First-principles data

Within r2SCANh, Ba(N3)2 (barium azide) (P21/m) is found to have a volume of 16.2 Å³/atom.
ZrCu2Cl6 (R3) was studied in DD-r2SCANH, where its calculated smallest direct gap equals 3.972 eV.
Within GGA-PBEsol, Ti2TaNb (P21/m) (2 + 2 superlattice) is found to have a bulk modulus of 149 GPa.
CuNi2Ca (R-3m) was studied in r²SCAN, where its field gradient Vzz (Ni) equals 2.83 ×10²¹ V/m², its field gradient's asymmetry (Ni) equals 0.54, its quadrupole coupling size (Ni) equals 11.1 MHz and its highest NQR line (Ni) equals 5.81 MHz.
Within r²SCAN, a dilute Cu solute in Na2Cs (Fd-3m) is found to have a heat of solution of Cu of 1.37 eV, a heat of solution of Cu at saturation of 1.37 eV, a change of volume by one atom of Cu of -30.6 Å³ and an excess of the heat at saturation over that from the element of 0.00 eV.
Al2La5Sb (I4/mcm) was studied in r²SCAN, where its magnetisation equals 0.044 T and its spin polarisation at Fermi level equals 42 %.
A sheet of ReMo4S8Se2 (Cm) (2L) was studied in r2SCAN+D3(BJ), where its cleavage energy equals 0.48 J/m2.
PdFe2RbCl8 (C2/m) was studied in r2SCAN+U+rVV10, where its energy above hull equals 101 meV/atom and its density equals 3.00 g/cm³.
ZnAgCaSr (F-43m) was studied in r²SCAN, where its absorption of a small sphere in water (400 to 700 nm) equals 36 μm²/μm³ and its absorption of a small sphere in water (700 to 1350 nm) equals 7.2 μm²/μm³.
Within r²SCAN, InMn5 (Cmmm) (+1% uniaxial strain parallel to [010]) (remark: doubtful: it relaxed to a cell whose proportions differ from the given one's by over 8%) is found to have a density of states within about 0.2 eV of the Fermi level of 0.518 states/eV per atom, a spin polarisation near the Fermi level of -25.67 %, a largest spin moment on one atom of 4.083 μB, an energy relative to the unstrained cell of 0.252 meV/atom and a uniaxial stress, positive in tension of 0.490 GPa.
Within HSE, K2Mn(SO4)2·2H2O (P-1) is found to have a calculated least direct gap of 6.08 eV.
HfBe5 (P6/mmm) was studied in r²SCAN, where its formation energy equals -0.25 eV/atom.
Holes in InGeO3 (C2/c) was studied in HSE06+SOC, where its highest power factor over relaxation time (300 K) equals 8.3 ×10¹⁰ W/(m K² s), its highest power factor over relaxation time (600 K) equals 14 ×10¹⁰ W/(m K² s) and its highest power factor over relaxation time (900 K) equals 17 ×10¹⁰ W/(m K² s).
Within r²SCAN, Na3MoH8 (I-42m) is found to have a calculated least direct gap of 2.05 eV.
Within r²SCAN, ZnMgO2 (Pna21) is found to have a gap slope with pressure of 25.6 meV/GPa, a calculated gap slope with log volume of -3.49 eV, a calculated least direct gap slope with log volume of -3.49 eV and a hydrostatic bulk modulus of 136 GPa.
Pm-3m NiAl(110) on a P-3m1 La2O2S(0001) substrate, coincidence cell 2 was studied in r2SCAN+rVV10 with HSE06 band edges (remark: this method failed a lab check: a barrier's change between two metals on one substrate), where its electron barrier equals 1.48 eV and its hole barrier equals 2.60 eV.